Calculated properties

GdPd3 (Pm-3m)
functional: HSEsol
cell volume: 67.52 Å³
number of formula units Z: 1

monoclinic ordered SnS1.75Se0.25 (#6)
functional: PET-OMAD-S+D3(BJ) (machine-learned potential)
cell volume (12 atoms): 258.1 Å³

CdZn4Se5 (I-4m2)
functional: PET-OMAD-S (machine-learned potential)
cell volume (20 atoms): 468.9 Å³
volume per atom: 23.44 Å³

orthorhombic Ag6Cl5I (#65)
functional: GGA-PBEsol
cell volume: 513.7 Å³
number of atoms in the cell: 24
volume per atom: 21.40 Å³

Sr2In (P-62m)
functional: GGA-PBEsol
cell volume (Z = 3): 346.7 Å³
volume per atom: 38.53 Å³

orthorhombic TiCuAl (#74)
functional: MACE-MPA-0 (machine-learned potential)
cell volume: 176.8 Å³
number of atoms in the cell: 12

hexagonal YMn3Ta3Ge6 (#183)
functional: PET-OMat-S (machine-learned potential)
cell volume: 218.3 Å³
number of formula units Z: 1

tetragonal Pt2Ag4Ga (#139)
functional: r²SCAN
cell volume: 226.8 Å³
number of formula units Z: 2

cubic antiperovskite Rb3AuO
functional: r2SCAN+rVV10
cell volume: 161.8 Å³
number of formula units Z: 1
volume per atom: 32.37 Å³

orthorhombic LaCrSi2 (#63)
functional: GGA-PBEsol
remark: not the ground state
cell volume (Z = 4): 292.7 Å³

alpha-ZrNI
functional: PBE+D3(BJ)
cell volume (Z = 2): 143.4 Å³

cubic LaO (#225)
functional: GGA-PBEsol
cell volume: 132.2 Å³
number of formula units Z: 4